Calculated properties

With r²SCAN+rVV10 shifted to the HSE06 gap, we obtain for Cs₂Ag₂GeS₄ [Fddd] a long-wavelength refractive index of 2.14, a high-frequency dielectric constant of 4.57, an index of refraction n for 589 nm light of 2.23, a long-wavelength Δn of 0.073, a birefringence at 589 nm of 0.084 and an Abbe number of 17.